Calculated properties

melt-quenched amorphous O-W (25 at.% W, balance O), P_W, ⟨…⟩ over sites by DFT-HSE06 (remark: this method missed its lab check; a learned potential made the glass; only 2 of 6 sites gave a value) -> vertical level above valence band (charge -1 to 0) 0.10 eV, vertical level below conduction band (charge -1 to 0) 3.62 eV
melt-quenched amorphous O-Hf-Si-N (18.2 at.% Hf, 18.2 at.% Si and 18.2 at.% N, balance O), C_O, ⟨…⟩ over sites by DFT-HSE06 (remark: this method missed its lab check in oxides; a learned potential made the glass; only 1 of 6 sites gave a value) -> vertical level above valence band (charge 0 to -1) 4.64 eV, vertical level below conduction band (charge 0 to -1) -0.37 eV
melt-quenched amorphous O-Sc (40 at.% Sc, balance O), Hf_Sc, ⟨…⟩ over sites by DFT-HSE06 (remark: this method missed its lab check; a learned potential made the glass; only 2 of 6 sites gave a value) -> vertical level above valence band (charge 0 to +1) 3.77 eV, vertical level below conduction band (charge 0 to +1) 1.64 eV
melt-quenched amorphous O-Zr (33.3 at.% Zr, balance O), Ba_Zr, ⟨…⟩ over sites by DFT-HSE06 (remark: this method missed its lab check; a learned potential made the glass) -> vertical level above valence band (charge -1 to -2) 3.26 eV, vertical level below conduction band (charge -1 to -2) 1.95 eV
melt-quenched amorphous O-Ga (40 at.% Ga, balance O), Mgᵢ, ⟨…⟩ over sites by DFT-HSE06 (remark: this method missed its lab check; a learned potential made the glass; only 2 of 6 sites gave a value) -> vertical level above valence band (charge 0 to +1) 1.57 eV, vertical level below conduction band (charge 0 to +1) 2.25 eV